Calculated properties

We ran r2SCAN meta-GGA on Sc2Pt3Zn2 in C2/m, No. 12 and found that its elastic modulus c11 is 214 GPa, its elastic modulus c12 is 102 GPa, its elastic modulus c13 is 84.4 GPa, its elastic modulus c22 is 232 GPa, its elastic modulus c23 is 71.7 GPa and its elastic modulus c33 is 196 GPa.
We ran r2SCAN+U shifted to the HSE06 gap on RbMn(CO3)2 in P-1, No. 2 and found that its refractive index at 43° from [001] at a wavelength of 589 nm is 1.56, its refractive index at 47° from [001] at a wavelength of 589 nm is 1.85 and its refractive index for 589 nm light polarised at an angle of 21° to the a-axis is 2.00.